DFT results

| Compound | Symmetry | Case | Theory | Remark | Result |
|---|---|---|---|---|---|
| SrBi2O4 | C2/m | +1% strain applied along the [001] axis | PET-MAD-S 1.6+D3(BJ) (machine-learned potential) | - | lowest zone-centre optic mode frequency (negative when imaginary) 35.68 cm^-1 |
| NiGe | P4/nmm | - | WC | - | electronic density of states near the Fermi level (within about 0.2 eV) 0.331 states/eV per atom; Fermi velocity averaged over the Fermi surface 5.652 10⁵ m/s |
| amorphous Zr70La16Si14 oxide | - | - | r²SCAN+rVV10 | a learned potential made the glass | mean Born effective charge (BEC) on lanthanum atoms 4.28 e; mean Born effective charge (BEC) on oxygen atoms -2.45 e; mean Born effective charge (BEC) on silicon atoms 3.54 e; mean Born effective charge (BEC) on zirconium atoms 5.04 e |
| Sb2Te2Se | R3m | free carriers (electrons) | r²SCAN + spin-orbit coupling | The undoped crystal's own electrons and holes change the coefficient by 10 μV/K or more up to 10¹⁸ per cm³ at 300 K, up to 10¹⁹ at 600 K and up to 10²⁰ at 900 K, and the second set's often at heavier doping and lower temperature too. Those values, of which some even have their sign reversed, hang on the gap, and on giving electrons and holes the same relaxation time. r2SCAN usually makes a gap too narrow. HSE06 gives these bands a gap of 0.28 eV | peak thermoelectric power factor per relaxation time at 600 K 49 ×10¹⁰ W/(m K² s); peak thermoelectric power factor per relaxation time at 900 K 85 ×10¹⁰ W/(m K² s) |
| ZnSbO2Cl | P2_1/m | - | r²SCAN+rVV10 | - | absolute value of eQV_zz/h at the antimony nucleus 409 MHz; highest zero-field quadrupole resonance frequency of the Sb nuclei 122 MHz; electric field gradient V_zz at Cl 11.5 ×10²¹ V/m²; quadrupole asymmetry parameter for chlorine 0.08; absolute value of eQV_zz/h at the chlorine nucleus 22.6 MHz; highest zero-field quadrupole resonance frequency of the Cl nuclei 11.3 MHz |
| GaAlNP | P3m1 | +1.5% strain applied along the [0001] axis | HSE06 | - | strain energy per atom 2.746 meV/atom; uniaxial tensile stress (negative in compression) 3.879 GPa |
| Y4Ni3C5 | C2/m | - | r²SCAN | - | reflectance at 450 nm 38 %; reflectance at 550 nm 41 %; reflectance at 633 nm 47 %; reflectance at 650 nm 48 % |
| WMo3Se8 | P-6m2 | (0001) slab, terminated by Se over Mo, Se, Se and W, from the bulk band edges | HSE06 | - | surface ionization potential 5.31 eV |
| film of tetragonal VNi3(001) on cubic ZrC(100) | - | - | r²SCAN+rVV10 | - | interface separation energy 4.43 J/m²; shortest interfacial contact distance 2.03 Å; ΔΦ (VNi3 relative to ZrC) 0.77 eV |
| Ca4PdZn3 | Pmm2 | - | r²SCAN | - | single-crystal elastic constant C44 21.8 GPa; single-crystal elastic constant C55 19.1 GPa; single-crystal elastic constant C66 26.2 GPa |
| film of trigonal ZrSe2(0001) on orthorhombic OsP2(010) | - | - | r²SCAN+rVV10 | - | interface separation energy 0.486 J/m²; shortest interfacial contact distance 2.33 Å; potential step due to the interface dipole 0.321 eV |
| Sc2NiAl | P4/mmm | - | r²SCAN | - | electric field gradient V_zz at Sc 0.85 ×10²¹ V/m²; quadrupole asymmetry parameter for scandium 0.00; absolute value of eQV_zz/h at the scandium nucleus 4.54 MHz; highest zero-field quadrupole resonance frequency of the Sc nuclei 0.972 MHz; electric field gradient V_zz at Ni -0.11 ×10²¹ V/m²; quadrupole asymmetry parameter for nickel 0.00 |
| Nb2NiRuSn2 | I-42d | free carriers (electrons) | HSE06 + spin-orbit coupling | - | peak thermoelectric power factor per relaxation time at 300 K 6.6 ×10¹⁰ W/(m K² s); peak thermoelectric power factor per relaxation time at 600 K 18 ×10¹⁰ W/(m K² s); peak thermoelectric power factor per relaxation time at 900 K 33 ×10¹⁰ W/(m K² s) |
| V3Fe4Al | Pmmm | - | r²SCAN | - | plasma frequency 3.63 eV; r.m.s. Fermi speed 2.54 ×10⁵ m/s; bulk resistivity × electron mean free path 11.1 ×10⁻¹⁶ Ω m²; ω_p,min 2.98 eV; largest principal plasma frequency 4.27 eV; best-axis ρλ 8.70 ×10⁻¹⁶ Ω m² |
| V4WCr3 | Pmmm | - | r²SCAN | - | bare Drude plasma energy 5.68 eV; minimum unscreened plasma energy over polarizations 4.80 eV; lowest bulk plasmon energy 10.79 eV; solar absorptivity of the opaque material 39 %; visible light transmittance of a 10 nm film 15 %; hyperbolic bandwidth 0.00 eV |
| Zn2SnSiAs4 | I-42m | at T = 600 K | r²SCAN | - | lattice thermal conductivity along the a axis within a single 100 nm grain 4.3 W m⁻¹ K⁻¹; intragrain lattice thermal conductivity along b for a grain size of 100 nm 4.3 W m⁻¹ K⁻¹; phonon thermal conductivity in the c direction inside one 100 nm grain 3.2 W m⁻¹ K⁻¹ |